Computed values

| formula | symmetry | method | optical reflectivity R at 450 nm [%] | optical reflectivity R at 550 nm [%] | optical reflectivity R at 633 nm [%] | optical reflectivity R at 650 nm [%] |
|---|---|---|---|---|---|---|
| HfNiPd2 | P4/mmm | DFT (r2SCAN) | 61 | 63 | 63 | 62 |
| tetragonal Ta4N5 | I4/m | DFT (r2SCAN) | 57 | 66 | 68 | 68 |
| SbAs2 | C2/m | r2SCAN+rVV10 | 41 | 38 | 39 | 39 |
| TiNiAl2 | P4/mmm | DFT (r2SCAN) | 47 | 50 | 55 | 55 |
| orthorhombic Ag3In2Sn | Cmcm | DFT (r2SCAN) | 75 | 74 | 77 | 78 |
| monoclinic Au8AlSn2 | C2/m | DFT (r2SCAN) | 70 | 76 | 75 | 75 |
| hexagonal Ba4Al3Si5 | P-6m2 | DFT (r2SCAN) | 37 | 34 | 33 | 32 |
| Nb6Si5 | Ibam | DFT (r2SCAN) | 51 | 50 | 50 | 50 |
| monoclinic Hf3TaSb | C2/m | DFT (r2SCAN) | 53 | 53 | 56 | 56 |
| tetragonal Rb2Mg5Pb3 | I4/mmm | DFT (r2SCAN) | 56 | 57 | 54 | 53 |
| Ti2PdIn | P4/mmm | DFT (r2SCAN) | 52 | 49 | 53 | 54 |
| orthorhombic Mg8Pt2Cu | Immm | DFT (r2SCAN) | 64 | 60 | 68 | 71 |
| Y2Sc4Ge3O2 | I4/mmm | DFT (r2SCAN) | 41 | 40 | 41 | 41 |
| triclinic NiSi3P2 | P1 | DFT (r2SCAN) | 49 | 48 | 47 | 47 |
| monoclinic SrY4Se5 | C2/m | r2SCAN+rVV10 | 8 | 46 | 67 | 70 |
| orthorhombic Hf2GaAl | Amm2 | DFT (r2SCAN) | 44 | 46 | 49 | 49 |